DD-RSH-CAM run on orthorhombic Sr3In2P4 (Pnnm, orthorhombic), hydrogen interstitial finished: transition level (1+/1-) above E_v = 1.15 eV, transition level (1+/1-) below E_c = 0.28 eV
HSE06 run on beta-tin tetraborate, antimony dopant on a tin site (remark: further charges may be stable) finished: donor level (1+/0) above E_v = 3.18 eV, donor level (1+/0) below E_c = 1.61 eV, acceptor level (0/1-) above E_v = 3.87 eV, acceptor level (0/1-) below E_c = 0.92 eV
HSE06 run on Pb3ZrTi2O9 (Pmm2), N on O's site, site 1c at 0.5 0 0.65 finished: triple donor level (3+/2+) above E_v = 0.22 eV, triple donor level (3+/2+) below E_c = 3.17 eV
DD-RSH-CAM run on cubic Ga4Sb3As (P-43m, cubic), hydrogen interstitial finished: donor level (1+/0) above E_v = 0.47 eV, donor level (1+/0) below E_c = 0.00 eV
DD-RSH-CAM run on beta-ZnP2 (P21/c), Si on P's site, site 4e at 0.08 0.74 0.89 finished: donor level (1+/0) above E_v = 0.38 eV, donor level (1+/0) below E_c = 1.08 eV, acceptor level (0/1-) above E_v = 0.99 eV, acceptor level (0/1-) below E_c = 0.47 eV
r2SCAN with HSE06 band edges run on monoclinic YScO2Se (P21/m, monoclinic), zirconium dopant on an yttrium site (remark: further charges may be stable) finished: donor level (1+/0) above E_v = 2.58 eV, donor level (1+/0) below E_c = 0.67 eV
r2SCAN+rVV10 with HSE06 band edges run on tetragonal MgHgTe2 (I-42d, tetragonal), fluorine dopant on a tellurium site finished: transition level (1+/1-) above E_v = 1.09 eV, transition level (1+/1-) below E_c = 0.54 eV, transition level (1-/3-) above E_v = 1.59 eV, transition level (1-/3-) below E_c = 0.04 eV
HSE06 run on rhombohedral MgCd4S5 (R3m, rhombohedral), lithium dopant on a cadmium site, site 3a at 0 0 0.8 finished: transition level (1+/1-) above E_v = 0.43 eV, transition level (1+/1-) below E_c = 1.95 eV
HSE06 run on calcium magnesium metasilicate diopside, hydrogen interstitial finished: transition level (1+/1-) above E_v = 4.79 eV, transition level (1+/1-) below E_c = 2.22 eV
r2SCAN with HSE06 band edges run on Ba2Nb2O7 (Cmc21), F on O's site, site 4a at 0 0.3 0.21 finished: donor level (1+/0) above E_v = 3.45 eV, donor level (1+/0) below E_c = 0.81 eV
HSE06 run on lithiowodginite (LiTa3O8), tantalum-on-lithium antisite finished: transition level (4+/3+) above E_v = 4.09 eV, transition level (4+/3+) below E_c = 0.85 eV, triple donor level (3+/2+) above E_v = 4.21 eV, triple donor level (3+/2+) below E_c = 0.73 eV
HSE06 run on inverse spinel magnesium gallate (Imma, orthorhombic), chlorine dopant on an oxygen site, site 8i at 0.24 0.25 0.0 finished: donor level (1+/0) above E_v = 4.51 eV, donor level (1+/0) below E_c = 0.04 eV